Simulation summary

crystal; symmetry; system; method; result
Sn2PuInBr8; No. 2; -; r2SCAN+U; magnetic moment 0.42 μB per atom
Ga2Zn2Au3; No. 12; -; r²SCAN; "electrons per atom (filled shells, Au 5d) 9.7; band centre from the Fermi level (filled shells, Au 5d) -5.42 eV; electrons per atom (filled shells, Zn 3d) 10; band centre from the Fermi level (filled shells, Zn 3d) -7.91 eV; electrons per atom (filled shells, Ga 4s) 1.4; band centre from the Fermi level (filled shells, Ga 4s) -6.66 eV"
PdNiSrO4; No. 74; -; r2SCAN+U; magnetic moment 0.29 μB per atom
Cu2LaLiP2; No. 164; -; mBEEF; calculated band gap 0.00 eV
Ge2B2O5; No. 1; -; r²SCAN; "hole mass (at 19° from [011]) 12 m_e; hole mass (at 17° from the normal to the ac plane) 15 m_e; hole mass (at 14° from the normal to the bc plane) 32 m_e"
RhSb2; No. 14; Sn_Sb center, site 4e at 0.16 0.14 0.83, in the growth that favours it most; r2SCAN with HSE06 band edges; "formation energy with Fermi level at valence band top (charge 0) 0.30 eV; formation energy with Fermi level at valence band top (charge -1) 0.30 eV"
AlGa2N3; No. 156; -; MS-PBEl; volume 11.2 Å³ per atom
Pt3Sb; No. 139; -; r²SCAN; formation energy -0.18 eV per atom